DFT results

Compound, Space group, Theory, Remark, Effective hole mass mh* along the direction of largest mass [m_0]
AgCuGa2O4, P-6m2, r2SCAN meta-GGA, or more, 50